DFT results

## BiRuS (P21/c, monoclinic)
r²SCAN results
electron density-of-states effective mass: 1.7 m_e
effective density of states at the conduction band edge at 300 K: 5.4e+19 cm^-3
energy separation to the next conduction band: 0.00 eV
hole mass: 0.75 m_e
effective hole mass for density of states calculations: 0.80 m_e
hole effective density of states (Nv) at 300 K: 1.8e+19 cm^-3